PBEsol run on Ta3NbW2Co2 (space group Pmm2) finished: unit cell volume = 122.0 Å³, number of formula units Z = 1
PET-OMat-S (machine-learned potential) run on MnFeCo20Ni2 (space group Amm2) finished: unit cell volume (48 atoms) = 520.1 Å³, volume per atom = 10.83 Å³
PBE run on Pt2CuAl2 (space group P3m1) finished: unit cell volume = 80.38 Å³, number of atoms in the cell = 5
r2SCAN run on ordered WGe0.5Si1.5 (space group P4mm) finished: unit cell volume = 82.92 Å³, number of atoms in the cell = 6
revPBE run on CaMg2 (space group P6_3/mmc) finished: unit cell volume = 350.4 Å³, number of formula units Z = 4
r2SCAN run on Nb3Os (space group P4/mmm) finished: unit cell volume = 67.12 Å³, number of atoms in the cell = 4, volume per atom = 16.78 Å³
r2SCAN run on KAu3S2 (space group P-3m1) finished: unit cell volume (Z = 1) = 162.5 Å³
PET-OMat-S (machine-learned potential) run on MnCo2AgN (space group P4/mmm) finished: unit cell volume = 57.98 Å³, number of formula units Z = 1
HSE06+D3 run on CdGa2SnP4 (space group Pc) finished: unit cell volume = 350.7 Å³, number of formula units Z = 2, volume per atom = 21.92 Å³
PET-MAD-S 1.6 (machine-learned potential) run on NaCl-type CuBr finished: unit cell volume (Z = 4) = 151.9 Å³, volume per atom = 18.99 Å³
r2SCAN run on Sr2As (space group I4/mmm) finished: unit cell volume = 394.3 Å³, number of atoms in the cell = 12
r2SCAN run on Co3PdN (space group Pm-3m) finished: unit cell volume = 54.45 Å³, number of formula units Z = 1, volume per atom = 10.89 Å³
r²SCAN+rVV10 run on Cs2SnTe4 (space group C2/c) finished: unit cell volume = 2593 Å³, number of atoms in the cell = 56, volume per atom = 46.30 Å³
r2SCAN run on Sr2PbMoO6 (space group Cmc2_1) finished: unit cell volume = 743.6 Å³, number of atoms in the cell = 40
PET-OMat-S (machine-learned potential) run on full-Heusler MnCo2Sn finished: unit cell volume (16 atoms) = 214.7 Å³
BEEF-vdW run on Sc6AsPS4 (space group C2/m) finished: unit cell volume (Z = 2) = 445.9 Å³
MACE-MPA-0 (machine-learned potential) run on orthorhombic PtSi (space group Pnma) finished: unit cell volume = 121.4 Å³, number of formula units Z = 4
r2SCAN run on LaPtCuSn2 (space group P2_1/m) finished: unit cell volume (Z = 2) = 221.5 Å³
PET-OMat-S (machine-learned potential) run on Mn7As2P2 (space group Amm2) finished: unit cell volume (22 atoms) = 285.0 Å³, volume per atom = 12.96 Å³
PET-MAD-S 1.6 (machine-learned potential) run on Hf2IrSi2 (space group P4/mbm) finished: unit cell volume (Z = 2) = 161.4 Å³, volume per atom = 16.14 Å³
PET-MAD-S 1.6 (machine-learned potential) run on SnSi4C3Ge2 (space group R3m) finished: unit cell volume (hexagonal axes) = 461.6 Å³, number of formula units Z = 3
r²SCANh run on Li2PtH6 (space group Fm-3m) finished: unit cell volume = 298.4 Å³, number of formula units Z = 4
PBEsol run on β′-MoO3 finished: unit cell volume (Z = 8) = 436.0 Å³
PBEsol run on NbP (space group I4_1md) finished: unit cell volume (Z = 4) = 125.0 Å³